Calculations on Li2PbZnO4 (space group I-4m2) with r²SCAN+rVV10 yield a formation energy from the elements of -1.61 eV per atom.